We ran HSE06 on the (100) surface of Fe2Pd6Cu (Fmmm) (3.9 Å film) and found that its calculated band gap is 0.00 eV.